DFT results

Compound & Symmetry & Method & Result \\
\hline
KFeO2 & No. 61 & rev-vdW-DF2 & unit cell volume (64 atoms) 979.2 Å³ \\
InCu3O2 & Pmma & DFT-PBE & volume of the conventional unit cell (Z = 2) 194.9 Å³ \\
TlNa4Cl5 & Immm & hybrid DFT (HSE06) & volume of the unit cell 507.1 Å³; number of formula units Z 2; volume per atom 25.35 Å³ \\
Rb3PdF5 & No. 127 & r²SCAN+rVV10 & cell volume (Z = 2) 340.9 Å³ \\
In2F3 & No. 12 & DFT-PBEsol & unit cell volume 360.8 Å³; number of formula units Z 4; volume per atom 18.04 Å³ \\
Heusler Co2HfAl & - & DFT (r2SCAN) & volume of the unit cell (16 atoms) 218.6 Å³; volume per atom 13.66 Å³ \\
Zr2Se3Te & No. 12 & r²SCAN+D3(BJ) & volume of the conventional unit cell 650.3 Å³; number of formula units Z 4 \\
Mo3Cr & No. 223 & LAK & cell volume (8 atoms) 123.0 Å³; volume per atom 15.37 Å³ \\
BaSnF6 & No. 225 & DFT (r2SCAN) & unit cell volume 758.2 Å³; number of formula units Z 4; volume per atom 23.69 Å³ \\
PdNiGeSi & No. 31 & DFT-PBE & volume of the unit cell 115.7 Å³; number of atoms in the cell 8 \\
orthorhombic SrZrO3 & No. 62 & MACE-MPA-0 (machine-learned potential) & volume of the conventional unit cell 287.3 Å³; number of formula units Z 4 \\
Pd3Tl2Bi & No. 191 & DFT (r2SCAN) & conventional cell volume (6 atoms) 132.0 Å³ \\
YZr5N6 & No. 164 & DFT (r2SCAN) & conventional cell volume 148.9 Å³; number of atoms in the cell 12 \\
KSmPdO3 & No. 12 & DFT (r2SCAN) & conventional cell volume 366.5 Å³; number of formula units Z 4; volume per atom 15.27 Å³ \\
C11b MoSi2 & - & AM05 & unit-cell volume 79.08 Å³; number of atoms in the cell 6 \\
ZrIrCu & Imma & DFT (r2SCAN) & volume of the conventional unit cell 188.2 Å³; number of atoms in the cell 12 \\